Simulation summary

Ca4La2Sb3O2 [I4/mmm] by r2SCAN+rVV10 -> λ at the reflectance dip 400 nm, reflectivity at the dip wavelength 26 %
LiBaCeBr6 [P-31c] by hybrid DFT (HSE06) -> calculated band gap 4.81 eV
Al3BP3As [Pmm2] by mBEEF -> calculated band gap 1.23 eV
BaZrSe2S [P4/mmm] by r2SCAN+rVV10 shifted to the HSE06 gap -> static index of refraction (electronic only) 3.06, high-frequency dielectric constant 9.38, 589 nm refractive index 3.37, long-wavelength birefringence 0.004, birefringence at 589 nm 0.179, direct-transition absorption onset at α = 1 × 10⁴ cm⁻¹ 1.30 eV
Zr3Zn3Ga2 [Cmcm] by DFT (r2SCAN) -> magnetisation μ0M 0.047 T, DOS spin polarization at EF -7 %
monoclinic zirconia, complex formed by a Sc-on-Zr substitution and a Ga-on-Zr substitution by hybrid DFT (HSE06) (remark: the host may rearrange around Ga_Zr–Sc_Zr(0)) -> metastable acceptor level (-1/0) above Ev 1.96 eV, metastable acceptor level (-1/0) below Ec 3.24 eV
rock-salt gadolinium nitride by revPBE+D3 -> total magnetic moment per atom 3.50 μ_B/atom; vs measured: saturation moment per atom 3.5 μB
Sr4Ti3O10 [I4/mmm] by r2SCAN+D3(BJ) (remark: without LO-TO splitting) -> top zone-centre optical mode 749 cm^-1
Pd2CuAg [R-3m] by DFT (r2SCAN) -> (ρλ)_max (worst transport axis) 14.4 ×10⁻¹⁶ Ω m²
Mn2CrGe [F-43m] by DFT (r2SCAN) -> bulk modulus B 96 GPa
VWO4 [P-1] by r2SCAN+U shifted to the HSE06 gap -> static index of refraction (electronic only) 2.60, high-frequency dielectric constant 6.78, 589 nm refractive index 2.52, long-wavelength birefringence 0.226, birefringence at 589 nm 0.581, direct-transition absorption onset at α = 1 × 10⁴ cm⁻¹ 1.37 eV
Pd14PtSe [Amm2] by DFT (r2SCAN) -> plasma frequency ωp 2.66 eV, root mean square (RMS) electron velocity on the Fermi surface 1.76 ×10⁵ m/s, electrical resistivity times electron MFP 14.0 ×10⁻¹⁶ Ω m², min. plasma freq. 2.10 eV, maximum plasma energy ħω_p 2.94 eV, resistivity × MFP along the best axis 11.8 ×10⁻¹⁶ Ω m²
Rb2LiPuI5 [Cmc21] by r2SCAN+U -> modulus of the Pu atomic spin moment with SO coupling 5.50 μ_B, net μ_spin (SOC) 5.86 μB per formula unit
Ga3B2As5 [Imm2] by PET-OMat-S+D3(BJ) (machine-learned potential) -> formation energy -0.06 eV per atom
HgRhSiO4(OH) [Pnma] by DFT (PBEsol) -> bulk modulus B 145 GPa
Sn3TeSeS [P21/m] by r2SCAN+rVV10 -> bulk modulus divided by modulus of rigidity 2.01, longitudinal sound velocity 2.88 km/s, shear-wave speed cs 1.57 km/s, mean sound velocity vm 1.75 km/s, TD 171 K, κph,min 0.36 W m⁻¹ K⁻¹